Calculated properties

At the r2SCAN+rVV10 level, C$_{7}$H$_{8}$IN (No. 19) shows an energy above the convex hull of 202 meV per atom, a cohesive energy of 4.69 eV/atom, a density of 2.12 g cm⁻³ and a SOC-corrected formation energy of -0.049 eV/atom.

According to r2SCAN+rVV10, Nb$_{2}$SiTe$_{4}$ (No. 14) has an energy above the convex hull of 0.0 meV per atom, a cohesive energy of 4.62 eV/atom, a density of 6.65 g cm⁻³ and a SOC-corrected formation energy of -0.560 eV/atom.